[HSE06] NbLu2NaO6 (No. 146), R3 configuration, 12% heteroatomic pairs: energy relative to the R3 ordering with 100% unlike pairs = 142.7 meV/atom